r2SCAN+U gives GaV₂O₄ (I4₁/amd) a G-modulus of 71.2 GPa, a Young's modulus of 192 GPa, a lateral contraction ratio ν of 0.35, a volumetric mass density of 5.32 g cm⁻³, a bulk modulus −V(∂P/∂V) of 206 GPa and a universal anisotropy index (5G_V/GR + KV/KR − 6) of 0.28.
r2SCAN+rVV10 predicts that NiTe3 (P-3m1) has a G-modulus of 24 GPa and a Young's modulus of 61 GPa.
DFT (r2SCAN) gives Hf7TaC8 (Fm-3m) a G-modulus of 207 GPa and a Young's modulus of 490 GPa.
r2SCAN+U gives MnO₂ (I4₁/amd) a G-modulus of 100 GPa and a Young's modulus of 256 GPa.
DFT (r2SCAN) gives Cs₃PSe₄ (Pnma) a G-modulus of 5 GPa and a Young's modulus of 14 GPa.
DFT (r2SCAN) gives Ta₇W₅ (Cmmm) a G-modulus of 79 GPa and a Young's modulus of 215 GPa.
r2SCAN+rVV10 gives C5H6O2N2 (Ibam) a G-modulus of 8 GPa and a Young's modulus of 22 GPa.
DFT (r2SCAN) gives LiTaSiO5 (P21/c) a G-modulus of 66.5 GPa, a Young's modulus of 171 GPa, a lateral contraction ratio ν of 0.29, a volumetric mass density of 5.15 g cm⁻³, a bulk modulus −V(∂P/∂V) of 132 GPa and a universal anisotropy index (5G_V/GR + KV/KR − 6) of 1.2.